First-principles data

non-crystalline Zn0.41Sn0.32Ga0.27O1.455
functional: r²SCAN+rVV10
remark: a learned potential made the glass
average Born effective charge of Ga: 2.97 e
average Born effective charge of O: -2.02 e
average Born effective charge of Sn: 3.90 e
average Born effective charge of Zn: 2.17 e

YbRuIrGe2 [I-4m2]
functional: r2SCAN
CIELAB lightness L*: 73
a* value: 0.00
CIELAB b*: 6
chroma (C*_ab): 6

Ge7IrTe16 [I-4]
functional: r²SCAN+rVV10
calculated density: 5.89 g cm⁻³
atomization energy per atom: 3.15 eV per atom
N(E_F): 0.268 per eV per atom

Ir7Er4Ge6 [Im-3m, no. 229]
functional: r2SCAN
formation energy per atom: -0.98 eV per atom

Sn2Pd3Ba [P6mm, no. 183]
functional: r2SCAN
bulk modulus B_0: 85 GPa

Sc6Ge2BiTe3 [C2/m]
functional: r2SCAN
Te-5p N(E_F) per eV per Te atom: 0.042

Zn2AgMn [Fm-3m, no. 225]
functional: r²SCAN+SOC
μ₀M_spin: 0.77 T

ordered ZrS1.5Te0.5 [P3m1, no. 156]
functional: HSE06+D3(BJ)
wavenumber of the lowest-lying optical phonon at the Brillouin zone centre (negative if imaginary): 34.92 cm-1